Calculated properties

DFT-r2SCAN gives CaB$_{2}$O$_{4}$ (calcium metaborate) (space group I-4, #82) a net moment per formula unit of 0.00 μB.
r2SCAN+rVV10 gives Sr3Pt2Sb2HI (space group R3m) a net moment per formula unit of 0.00 μB.
DFT-PBEsol predicts that NbVO$_{4}$ (space group Pmn2$_{1}$, #31) (remark: another spin order may be lower) has a net moment per formula unit of 1.98 μB.
r2SCAN+rVV10 gives KHTeOF4 (space group P21) a net moment per formula unit of 0.00 μB.
DFT-r2SCAN gives Na$_{2}$MgSiSe$_{4}$ (space group C2, #5) a net moment per formula unit of 0.00 μB.
DFT-r2SCAN predicts that FePd$_{2}$Cu (space group I4/mmm, #139) has a net moment per formula unit of 3.94 μB.
DFT-r2SCAN predicts that ScF$_{3}$ (scandium trifluoride) (space group Pm-3m, #221) has a net moment per formula unit of 0.00 μB.
DFT-r2SCAN predicts that BaPtSi$_{2}$ (space group Pmmn, #59) has a net moment per formula unit of 0.00 μB.